LaNiB3O7 in Cmme (gap: HSE06, wavelength: 589, thickness: 500) was studied in r2SCAN+U with independent particles and HSE06's gap, at 589 nm, where its real part of the refractive index at 589 nm (provided the direct gap exceeds the photon energy) equals 1.87 and its Δn at 589 nm (for hν < direct Eg) equals 0.027.
BaCoO2 in P3121 (gap: HSE06, wavelength: 589, thickness: 500) was studied in r2SCAN+U with independent particles and HSE06's gap, at 589 nm, where its real part of the refractive index at 589 nm (provided the direct gap exceeds the photon energy) equals 2.03 and its Δn at 589 nm (for hν < direct Eg) equals 0.002.
Within r2SCAN+U with independent particles and HSE06's gap, at 589 nm, AlCr12Rh7O48 in R3 (gap: HSE06, wavelength: 589, thickness: 30) is found to have a real part of the refractive index at 589 nm (provided the direct gap exceeds the photon energy) of 3.11 and a Δn at 589 nm (for hν < direct Eg) of 0.009.